{"formula": "Ga3Co8Fe4Ge", "sg": "R-3m, no. 166", "xc": "r2SCAN", "net magnetic moment [μB/formula unit]": 21.22}
{"formula": "CoZnNaF6", "sg": "P42nm, no. 102", "xc": "r2SCAN", "remark": "another spin order may be lower", "net moment [μB/formula unit]": 4.00}
{"formula": "HfCrC2", "sg": "R-3m", "xc": "r2SCAN", "remark": "another spin order may be lower", "total spin moment per formula unit [μB]": 1.90}
{"formula": "InVF3", "sg": "Pm-3m, no. 221", "xc": "HSE06", "total magnetization [μB per formula unit]": 0.00}